Computed values

Calculations on Zn₂SnSiN₄ (Pmn2₁, no. 31) with HISS yield a HISS-predicted energy gap of 3.40 eV and a calculated smallest vertical gap relative to the band gap Eg, both from HISS of 0.00 eV.